When CuNa4CsO2Se (P4/mmm) is calculated with DFT-r2SCAN, the lowest Γ-point phonon frequency excluding acoustic modes (imaginary reported as negative) is 33.77 cm^-1, the ⟨ε_∞⟩ is 3.535 and the long-wavelength refractive index n_∞ averaged over polarisation directions is 1.880.
When Al2In3As5 (R3m) (at 2 gigapascals) is calculated with DFT-r2SCAN, the lowest Γ-point phonon frequency excluding acoustic modes (imaginary reported as negative) is 34.25 cm^-1.